DFT results

r²SCAN run on monoclinic Ti2V4In3N3 in #15 finished: magnetic moment per atom = 0.00 μ_B/atom
r²SCAN run on rhombohedral SmBi3O6 in #146 finished: ρ = 8.94 g/cm3, energy above the convex hull of competing phases = 54 meV per atom
r2SCAN shifted to the HSE06 gap run on monoclinic EuHf(PO4)2 in #12 finished: threshold energy for direct absorption of 1 per micrometer = 3.10 eV, calculated absorption onset relative to the band gap = 0.08 eV, threshold energy for direct absorption of 10 per micrometer = 5.09 eV, optical absorption coefficient for vertical transitions at a wavelength of 589 nm = 0.00 per μm, maximum theoretical PV efficiency for a 0.5-micrometer-thick absorber (direct absorption only) = 3.5 %
HSE12s run on orthorhombic SrPdIn4 in #63 finished: atomic volume = 24.8 Å³ per atom
HSE06 run on monoclinic PbHgBr4 in #12 finished: calculated band gap = 2.52 eV
r²SCAN run on trigonal Rb3NaBe2F8 in #164 finished: energy above the hull (EAH) = 0.0 meV per atom, crystal binding energy relative to isolated atoms = 4.58 eV per atom, ρ = 3.53 g/cm3
rVV10 run on rhombohedral NbS2 in #166, -1.5% biaxial strain in the (0001) plane, other dimensions held finished: calculated band gap = 0.00 eV [expt.: unstrained NbS2 (phase not stated): band gap 0 eV (a metal, no gap)]
r2SCAN+U run on CoRuF6 in R-3 finished: 3d orbital population per Co atom (occupied states) = 7.1, centroid of the occupied Co 3d PDOS (E_VBM = 0) = -3.12 eV, 4d orbital population per Ru atom (occupied states) = 5.6, centroid of the occupied Ru 4d PDOS (E_VBM = 0) = -3.94 eV, 2p orbital population per F atom (occupied states) = 5.6, centroid of the occupied F 2p PDOS (E_VBM = 0) = -5.03 eV
r2SCAN+rVV10 run on hexagonal C3H3InO6 in #173 finished: average Bader volume of In = 12.1 Å^3, average Bader volume of H = 5.4 Å^3, average Bader volume of C = 6.3 Å^3, average Bader volume of O = 16.2 Å^3
MS2 run on monoclinic Ba2SrPbTe2S2 in #10 (remark: doubtful) finished: me* = 0.47 m₀
r²SCAN run on monoclinic CoAgSn4 in #15 finished: intraband plasma frequency = 3.67 eV, Fermi-surface rms average of vF = 5.11 ×10⁵ m/s, figure of merit ρ0λ = 21.0 ×10⁻¹⁶ Ω m², smallest intraband plasma frequency = 3.05 eV, ħω_p (max) = 4.20 eV, ρλ product along the best axis = 16.0 ×10⁻¹⁶ Ω m²
r²SCAN run on Rh2ZrSi in Cmcm, (130) surface finished: specific surface energy = 1.95 J m⁻²
r²SCAN run on tetragonal Y4AuZn3 in #123 finished: rigidity modulus = 37.8 GPa, Young's modulus (Y) = 96.3 GPa, Poisson's ratio (μ) = 0.27, ρ = 6.84 g/cm3, modulus of hydrostatic compression = 71.1 GPa, universal elastic anisotropy (AU) = 0.34
r²SCAN run on orthorhombic BaAu4Si2 in #65 finished: average interband dielectric loss factor ε″ over the 800–2500 nm band = 18
r²SCAN run on tetragonal La2CuAu4Al3 in #115 finished: unscreened free-carrier plasma energy ħω_p = 4.20 eV, minimum unscreened ħω_p over polarizations = 2.93 eV, energy of the lowest-lying plasmon = 11.63 eV, LSPR quality factor −ε′/ε″ (λ = 633 nm) = 0.35, solar absorptance of an opaque sample = 36 %, luminous transmittance T_lum for a 10 nm thin film = 31 %
r²SCAN run on tetragonal Fe5B2P in #140 finished: magnetic moment on the boron atom = -0.09 μB, magnetic moment on the phosphorus atom = -0.05 μB